CdCl2-type CdBr2 (at 300 kelvin) was studied in r2SCAN+rVV10, where its phonon frequency below which 50% of the heat is carried equals 33 cm⁻¹ and its phonon frequency below which 90% of the heat is carried equals 85 cm⁻¹.